Calculated properties

* MnMoTeO6 in P2_12_12, #18: r²SCAN+U+rVV10 maximum phonon frequency 978 cm⁻¹, highest zone-centre LO frequency 976 cm⁻¹, centroid of the phonon DOS 356 cm⁻¹, Debye temperature from the mean lattice vibrational frequency 682 K, width of the largest phonon bandgap 129 cm⁻¹, phonon zero-point energy EZP 66.1 meV/atom